{"compound": "ordered Mg₀.₅Hg₀.₅S", "space_group": "R3m, no. 160", "system": "pressurized to 3 GPa", "method": "PBEsol", "frequency of the lowest Γ-point optical mode (negative values denote imaginary frequencies) [1/cm]": 34.28, "average lattice thermal conductivity at room temperature [W/mK]": 2.098, "κph(300 K) perpendicular to the c axis [W/mK]": 2.717, "c-axis phonon thermal conductivity κph at room temperature [W/mK]": 0.860, "Tr(κL)/3 at room temperature with zero isotopic mass variance [W/mK]": 2.116}
{"compound": "UCrC₂", "space_group": "Pnma, no. 62", "method": "r2SCAN", "density of states at the Fermi energy [per eV per atom]": 0.42}
{"compound": "CoCu₃", "space_group": "P6̄m2, no. 187", "system": "(112̄0) surface, 3.7 Å thick film", "method": "PBEsol", "spin polarisation near the Fermi level [%]": -52.72, "largest atomic spin magnetic moment [μ_B]": 1.897}
{"compound": "KClO4", "space_group": "Pnma", "system": "(210) surface", "method": "r2SCAN", "VBM depth below vacuum [eV]": 7.80}
{"compound": "Cr₂CoGe", "space_group": "P4/mmm, no. 123", "method": "PBEsol", "frequency of the lowest Γ-point optical mode (negative values denote imaginary frequencies) [1/cm]": 128.4}
{"compound": "Pd₈Au", "space_group": "I4/mmm, no. 139", "method": "r2SCAN", "G-modulus [GPa]": 46.7, "Young modulus [GPa]": 129, "lateral contraction ratio ν": 0.38, "mass density [g/cm3]": 12.7, "bulk modulus [GPa]": 180, "elastic anisotropy index Aᵁ": 1.1}
{"compound": "EuCdSn", "space_group": "P6₃mc, no. 186", "method": "r2SCAN", "ρ × λ (worst axis) [×10⁻¹⁶ Ω m²]": 169, "spin polarization of the current [%]": 56}
{"compound": "Nb₄AlC₃", "space_group": "P6₃/mmc, no. 194", "method": "r2SCAN", "shortest Nb–C bond length [Å]": 2.17, "shortest Nb–Al bond length [Å]": 2.90}
{"compound": "TiVO₄", "space_group": "C2/m, no. 12", "system": "titanium–vanadium anti-site defect pair, charge: 0", "method": "r2SCAN+U", "antisite pair formation energy (nearby sites) [eV]": 0.09}
{"compound": "LaCu8Al4", "space_group": "I4/mmm", "method": "r2SCAN", "absorptive part of the interband relative permittivity at 0.5 eV": 77, "absorptive part of the interband relative permittivity at 0.75 eV": 63, "absorptive part of the interband relative permittivity at 1 eV": 45, "absorptive part of the interband relative permittivity at 1.25 eV": 35, "absorptive part of the interband relative permittivity at 1.5 eV": 30, "absorptive part of the interband relative permittivity at 2 eV": 15}
{"compound": "BaHfSi₃O₉", "space_group": "P6̄c2, no. 188", "system": "self-trapped electron polaron", "method": "r2SCAN", "trapping energy [eV]": 0.24}
{"compound": "Y₂Mg₃Ni₂", "space_group": "C2/m, no. 12", "method": "r2SCAN", "intraband plasma frequency [eV]": 3.91, "root-mean-square Fermi velocity [×10⁵ m/s]": 4.45, "resistivity–mean free path product (ρλ) [×10⁻¹⁶ Ω m²]": 15.3, "min. plasma freq. [eV]": 3.33, "largest principal value of ωp [eV]": 4.30, "product of bulk resistivity and mean free path (ρ0λ) along the optimal axis [×10⁻¹⁶ Ω m²]": 13.0}
{"compound": "FeZnGe", "space_group": "Pmmm, no. 47", "method": "r2SCAN", "unscreened free-electron (Drude) plasma energy [eV]": 2.21, "lowest of the three principal unscreened plasma energies [eV]": 1.21, "lowest plasmon energy ħω_pl [eV]": 15.88, "opaque-surface solar absorptance α_sol [%]": 48, "VLT (10 nm film) [%]": 16, "hyperbolic bandwidth [eV]": 0.00}
{"compound": "Mg2PdAl3", "space_group": "R-3m", "method": "r2SCAN", "CIELAB lightness L*": 85, "CIELAB red-green coordinate a*": 3, "colour coordinate b*": -3, "metric chroma C*ab": 4}
{"compound": "TaCl₄", "space_group": "C2/m, no. 12", "system": "hole-type charge carriers", "method": "HSE06 + SOC", "remark": "The holes are so heavy that they may hop rather than move in bands, which the calculation assumes", "thermoelectric power (TEP) at 900 K with doping of 1e+18 per cubic centimetre [uV/K]": 776, "thermoelectric power (TEP) at 900 K with doping of 1e+19 per cubic centimetre [uV/K]": 578, "thermoelectric power (TEP) at 900 K with doping of 1e+20 per cubic centimetre [uV/K]": 378, "thermoelectric power (TEP) at 900 K with doping of 1e+21 per cubic centimetre [uV/K]": 170}
{"compound": "Hf₂TeS₆", "space_group": "C2/m, no. 12", "method": "HSE06 + SOC", "undoped electrical conductivity over relaxation time at 900 K [×10¹⁸ per Ω m s]": 0.00024}
{"compound": "hexagonal Co (0001)/AlInAs₂ (100) [zincblende (110)]", "method": "r2SCAN+rVV10", "remark": "this method failed a lab check: work of separation", "W_sep [J/m^2]": 2.07}
{"compound": "Hf₆Sn₂As", "space_group": "P6̄2m, no. 189", "method": "r2SCAN", "shortest Hf–As bond length [Å]": 2.68, "shortest Hf–Sn bond length [Å]": 2.89}
{"compound": "ZrMnB₄", "space_group": "P6/mmm, no. 191", "method": "r2SCAN", "maximum atomic magnetic moment μ_max [μ_B]": 2.90, "magnetization [T]": 0.00, "modulus of the electron spin polarization P(EF) [%]": 0.00, "E(lowest non-FM order) − E(FM) [meV per magnetic atom]": -18.5}
{"compound": "Cd(OH)₂", "space_group": "P3̄m1, no. 164", "method": "r2SCAN+D4", "G-modulus [GPa]": 26, "Young modulus [GPa]": 66}
{"compound": "SnSb₂S₂Te₂", "space_group": "R3m, no. 160", "system": "uniaxial strain ε = +0.8% along [11̄00]", "method": "HSE06", "computed energy band gap [eV]": 0.19}
{"compound": "V₃Cr₂Ru", "space_group": "P4/mmm, no. 123", "method": "r2SCAN", "average spin moment per Cr atom including induced moments [μ_B]": 1.32}
{"compound": "zircon-structured YVO₄ (100) covered by Mo (110)", "method": "r2SCAN+rVV10", "film–substrate separation [Å]": 1.30}
{"compound": "MgCr₂O₇", "space_group": "Pa3̄, no. 205", "method": "r2SCAN", "net magnetic moment μ [μ_B/atom]": 0.00}
{"compound": "Bi₂Ge₃O₉", "space_group": "P6₃/m, no. 176", "system": "hole-type charge carriers", "method": "HSE06 + SOC", "peak relaxation-time-normalized power factor at 600 K [×10¹⁰ W/(m K² s)]": 14, "peak relaxation-time-normalized power factor at 900 K [×10¹⁰ W/(m K² s)]": 21}
{"compound": "K3LiHf2S6", "space_group": "C2/m", "method": "r2SCAN", "Vzz(Li) [×10²¹ V/m²]": 0.021, "asymmetry parameter η of the Li EFG tensor": 0.61, "magnitude of the Li quadrupole coupling constant [MHz]": 0.020, "highest NQR transition frequency for Li [MHz]": 0.011, "Vzz(Hf) [×10²¹ V/m²]": 1.45, "asymmetry parameter η of the Hf EFG tensor": 0.17}
{"compound": "LaAu₄Sb", "space_group": "F4̄3m, no. 216", "method": "r2SCAN", "nearest-neighbour spacing d(Au–Au) [Å]": 2.84, "shortest Au–Sb bond length [Å]": 3.34, "shortest La–Au bond length [Å]": 3.34}
{"compound": "AgGaTeSe", "space_group": "Cc, no. 9", "system": "nitrogen atom occupying a selenium lattice site (NSe), defect formation energy minimized over growth conditions", "method": "r2SCAN+rVV10 with HSE06 band edges", "energy of defect formation with the Fermi level at the gap centre [eV]": 2.29}
{"compound": "Ag₇Cd₄MnSi₄S₁₆", "space_group": "P1, no. 1", "method": "r2SCANh", "net magnetic moment μ [μ_B/atom]": 0.14}
{"compound": "Ba₃SiO₅", "space_group": "I4/mcm, no. 140", "method": "HSE06", "computed minimum direct band gap [eV]": 5.04}
{"compound": "Sc₃Co₂Ge₄", "space_group": "C2/m, no. 12", "method": "r2SCAN", "Sc 3d electron count per atom (filled states)": 1.9, "DOS-weighted average of E − EF over occupied Sc 3d states [eV]": -2.14, "Co 3d electron count per atom (filled states)": 7.9, "DOS-weighted average of E − EF over occupied Co 3d states [eV]": -2.08, "Ge 4s electron count per atom (filled states)": 1.4, "DOS-weighted average of E − EF over occupied Ge 4s states [eV]": -9.20}
{"compound": "Ag2CdSiS4", "space_group": "Pmn21", "system": "+1.2% shear strain between [010] and [100]", "method": "r2SCAN", "ΔE vs. the undeformed cell [meV/atom]": 0.138, "σ_shear [GPa]": 0.166}